| crystal | symmetry | method | remark | result |
|---|---|---|---|---|
| Eu2 Ge1 In1 | Pbcm | r²SCAN+rVV10 | - | net magnetic moment 14.31 μB per formula unit |
| Magnéli phase V9O17 | - | DFT (PBEsol) | - | net moment per formula unit 10.98 μB |
| MnFeNiGa | F-43m | SCAN | - | total magnetic moment per formula unit 4.11 μB |
| Sr2Mg(BO3)2 | R-3m | r²SCAN+rVV10 | - | magnetic moment per formula unit 0.00 μB |
| Co1 Pt1 Rh4 | P4/mmm | r2SCAN meta-GGA | - | net moment per formula unit 3.79 μB |
| LuNi2B2C (lutetium nickel borocarbide) | I4/mmm | revPBE | - | total spin moment 0.00 μB/formula unit |
| Ge3 Pb1 Se4 | Pm | r2SCAN meta-GGA | - | total spin moment per formula unit 0.00 μB |
| h-lutetium manganite | P63cm | rVV10 | - | magnetic moment per formula unit 1.33 μB |
| Bi1 S1 Sb1 Te2 | R3m | r²SCAN+rVV10 | - | magnetic moment 0.00 μB/formula unit |
| Ni1 O7 P2 | R-3 | r²SCAN+U | - | magnetic moment 0.00 μB/formula unit |
| Sc2 Se4 Sr1 | Fd-3m | r2SCAN meta-GGA | - | net magnetic moment 0.00 μB/formula unit |
| Ga2 La1 | P4/nmm | DFT (PBE) | - | total spin moment 0.00 μB/formula unit |
| defect chalcopyrite manganese selenogallate | - | r²SCAN+rVV10 | - | total spin moment per formula unit 0.00 μB |
| MgGeAs2 (magnesium germanium diarsenide) | I-42d | r²SCANh | - | net moment per formula unit 0.00 μB |
| L10 PtMn | - | rev-vdW-DF2 | - | total magnetic moment per formula unit 0.00 μB |
| Bi1 Sb1 Te3 | R3m | rev-vdW-DF2 | - | net moment per formula unit 0.00 μB |
| B6 Mg2 Mn1 | C2/m | DFT (PBE) | another spin order may be lower | total moment μ_tot 2.74 μB per formula unit |
| Cu1 F8 Na4 Pd1 | P-1 | DFT-LDA | another spin order may be lower | net magnetic moment 1.00 μB/formula unit |
| Br1 Ca2 F2 | I4/mmm | optB86b-vdW | - | magnetic moment 0.00 μB/formula unit |
| Fe3SbO7 | R3m | DFT (PBE) | another spin order may be lower | total magnetic moment 14.62 μB/formula unit |
| Fe1 Mn1 Pd9 Pt1 | P3m1 | DFT (PBEsol) | another spin order may be lower | net moment per formula unit 9.83 μB |
| marcasite iron ditelluride | - | HSEsol | - | magnetic moment 0.00 μB/formula unit |
| B1 C5 K1 | Pmm2 | HSE06 hybrid DFT | - | total spin moment 0.00 μB per formula unit |
| CaGa2O4 (monocalcium gallate) | Fd-3m | r²SCAN+U | - | net magnetic moment 0.00 μB/formula unit |
| SrHf2O5 | P1 | r2SCAN meta-GGA | - | net magnetic moment 0.00 μB/formula unit |
| Mg2 Pt1 | I4/mcm | r2SCAN meta-GGA | - | magnetic moment 0.00 μB per formula unit |
| H3 Ni1 Ti1 | Cmcm | r2SCAN meta-GGA | - | total moment μ_tot 0.00 μB per formula unit |
| Cr2 La1 P2 | I4/mmm | DFT-LDA | other calculations of this phase find no net moment | total magnetic moment 1.71 μB/formula unit |
| NaCl-type MgC | - | r2SCAN meta-GGA | - | magnetic moment 0.00 μB/formula unit |
| Sc2CoSiN4 | P-6m2 | DFT (PBE) | another spin order may be lower | total magnetic moment 1.14 μB/formula unit |
| C4 Hf1 Zr4 | I4/m | r2SCAN meta-GGA | - | total spin moment 0.00 μB per formula unit |
| Co3 Fe4 Ga1 | P4/mbm | r2SCAN meta-GGA | - | net moment per formula unit 15.64 μB |